Compound; Symmetry; Functional; Remark; Result
LaCuSn; P63/mmc; r2SCAN + spin-orbit coupling; The undoped crystal's own electrons and holes change the coefficient by 10 μV/K or more up to 10²⁰ per cm³ at 300 K, up to 10²¹ at 600 K and up to 10²¹ at 900 K, and the second set's often at heavier doping and lower temperature too. Those values, of which some even have their sign reversed, hang on the overlap, and on giving electrons and holes the same relaxation time. r2SCAN can close a real gap. HSE06 gives these bands no gap; "undoped Seebeck coefficient (a, 300 K) -15 μV/K; undoped Seebeck coefficient (a, 600 K) -24 μV/K; undoped Seebeck coefficient (a, 900 K) -25 μV/K; undoped Seebeck coefficient (c, 300 K) 10 μV/K; undoped Seebeck coefficient (c, 900 K) -16 μV/K"
In2GeTe4; I-4; r2SCAN + spin-orbit coupling; The undoped crystal's own electrons and holes change the coefficient by 10 μV/K or more up to 10¹⁸ per cm³ at 600 K and up to 10¹⁹ at 900 K, and the second set's often at heavier doping and lower temperature too. Those values, of which some even have their sign reversed, hang on the gap, and on giving electrons and holes the same relaxation time. r2SCAN usually makes a gap too narrow. HSE06 gives these bands a gap of 0.99 eV; "undoped Seebeck coefficient (a, 600 K) -118 μV/K; undoped Seebeck coefficient (a, 900 K) -61 μV/K; undoped Seebeck coefficient (c, 600 K) -250 μV/K; undoped Seebeck coefficient (c, 900 K) -190 μV/K"
Cd2OTe; I-42d; HSE06 + spin-orbit coupling; -; "undoped Seebeck coefficient (a, 300 K) -587 μV/K; undoped Seebeck coefficient (a, 600 K) -280 μV/K; undoped Seebeck coefficient (a, 900 K) -194 μV/K; undoped Seebeck coefficient (c, 300 K) -542 μV/K; undoped Seebeck coefficient (c, 600 K) -243 μV/K; undoped Seebeck coefficient (c, 900 K) -160 μV/K"
MgNaAs; P4/nmm; r2SCAN + spin-orbit coupling; -; "undoped Seebeck coefficient (a, 900 K) -569 μV/K; undoped Seebeck coefficient (c, 900 K) -832 μV/K"
CuBiO2; C2/m; r2SCAN + spin-orbit coupling; The undoped crystal's own electrons and holes change the coefficient by 10 μV/K or more up to 10¹⁹ per cm³ at 900 K, and the second set's often at heavier doping and lower temperature too. Those values, of which some even have their sign reversed, hang on the gap, and on giving electrons and holes the same relaxation time. r2SCAN usually makes a gap too narrow. HSE06 gives these bands a gap of 1.86 eV; "undoped Seebeck coefficient (best conducting, 600 K) -634 μV/K; undoped Seebeck coefficient (best conducting, 900 K) -443 μV/K; undoped Seebeck coefficient (second, 600 K) -744 μV/K; undoped Seebeck coefficient (second, 900 K) -508 μV/K; undoped Seebeck coefficient (third, 600 K) -546 μV/K; undoped Seebeck coefficient (third, 900 K) -394 μV/K"
Ba5Cd2Sb4O2; C2/m; r2SCAN + spin-orbit coupling; The undoped crystal's own electrons and holes change the coefficient by 10 μV/K or more up to 10¹⁸ per cm³ at 300 K, up to 10²⁰ at 600 K and up to 10²⁰ at 900 K, and the second set's often at heavier doping and lower temperature too. Those values, of which some even have their sign reversed, hang on the gap, and on giving electrons and holes the same relaxation time. r2SCAN usually makes a gap too narrow. HSE06 gives these bands a gap of 0.37 eV; "undoped Seebeck coefficient (300 K) -16 μV/K; undoped Seebeck coefficient (600 K) -76 μV/K; undoped Seebeck coefficient (900 K) -90 μV/K"
LaAs2P3; P21/m; HSE06 + spin-orbit coupling; -; undoped Seebeck coefficient (600 K) 0 μV/K
Cu4BaS3; Cmcm; r2SCAN + spin-orbit coupling; The undoped crystal's own electrons and holes change the coefficient by 10 μV/K or more up to 10¹⁸ per cm³ at 300 K, up to 10¹⁹ at 600 K and up to 10²⁰ at 900 K, and the second set's often at heavier doping and lower temperature too. Those values, of which some even have their sign reversed, hang on the gap, and on giving electrons and holes the same relaxation time. r2SCAN usually makes a gap too narrow. HSE06 gives these bands a gap of 0.88 eV; "undoped Seebeck coefficient (a, 600 K) 180 μV/K; undoped Seebeck coefficient (a, 900 K) 160 μV/K; undoped Seebeck coefficient (b, 300 K) -246 μV/K; undoped Seebeck coefficient (b, 600 K) -170 μV/K; undoped Seebeck coefficient (b, 900 K) -152 μV/K"
CuAu-ordered GaAs0.5P0.5; P-4m2; r2SCAN + spin-orbit coupling; -; "undoped Seebeck coefficient (a, 900 K) -194 μV/K; undoped Seebeck coefficient (c, 900 K) -244 μV/K"
IrSc3C4; Immm; r2SCAN + spin-orbit coupling; The undoped crystal's own electrons and holes change the coefficient by 10 μV/K or more up to 10²¹ per cm³ at 300 K, up to 10²¹ at 600 K and up to 10²¹ at 900 K, and the second set's often at heavier doping and lower temperature too. Those values hang on the overlap, and on giving electrons and holes the same relaxation time. r2SCAN can close a real gap; "undoped Seebeck coefficient (c, 300 K) 5 μV/K; undoped Seebeck coefficient (c, 600 K) 9 μV/K; undoped Seebeck coefficient (c, 900 K) 14 μV/K"
D022 niobium trialuminide; -; HSE06 + spin-orbit coupling; -; "undoped Seebeck coefficient (a, 300 K) 2 μV/K; undoped Seebeck coefficient (a, 600 K) 20 μV/K; undoped Seebeck coefficient (a, 900 K) 31 μV/K; undoped Seebeck coefficient (c, 300 K) -23 μV/K; undoped Seebeck coefficient (c, 600 K) -14 μV/K; undoped Seebeck coefficient (c, 900 K) -9 μV/K"
scandium(III) sulfide (Sc2S3); C2/m; r2SCAN + spin-orbit coupling; -; "undoped Seebeck coefficient (600 K) -290 μV/K; undoped Seebeck coefficient (900 K) -198 μV/K"